First-principles data

Q: What does r2SCAN+rVV10 give for Fr6PtS2 (P-3m1, #164)?
A: The volume is 46.0 Å³ per atom.